According to r²SCAN, a neutral Nd vacancy in NdCrS3 (Pnma) (Nd-rich) has a formation energy of 6.9 eV.
At the r2SCAN+rVV10 level, NiCoSe2 (P-4m2) shows a states at the Fermi level of 0.57 per eV per atom.
According to HSE06, Rb2CdF2I2 (I4/mmm) has a lowest optical phonon at the zone centre (negative if imaginary) of 35.65 cm⁻¹.
At the HSE03 level, C6H6TlIO2 (P-1, #2) (on the lattice of C6H6AlIO2) shows a calculated smallest direct gap of 3.714 eV and a hole mass (harmonic mean over directions) of 2.607 m_e.
At the PBEsol level, Fe3Ni4Ga (P4/mmm, #123) (remark: without LO-TO splitting) shows a highest zone-center phonon frequency of 296 cm-1.
According to r2SCAN+SOC, n-type conduction in BaLa2O4 (Fd-3m, #227) has a Seebeck coefficient at 600 K (doping 1e+18 per cm³) of -512 μV/K, a Seebeck coefficient at 600 K (doping 1e+19 per cm³) of -317 μV/K, a Seebeck coefficient at 600 K (doping 1e+20 per cm³) of -151 μV/K and a Seebeck coefficient at 600 K (doping 1e+21 per cm³) of -84 μV/K.
At the HSE06 level, carbon replacing nitrogen in monoclinic Li3BN2 (site 4e at 0.07 0.56 0.78) shows a transition level above valence band (+1/0) of 0.63 eV, a transition level below conduction band (+1/0) of 4.07 eV, a transition level above valence band (0/-1) of 1.68 eV and a transition level below conduction band (0/-1) of 3.02 eV.
According to PET-OMat-S (machine-learned potential), K2Na2SeTe (P4mm) has a lowest optical phonon at the zone centre (negative if imaginary) of 64.39 cm⁻¹.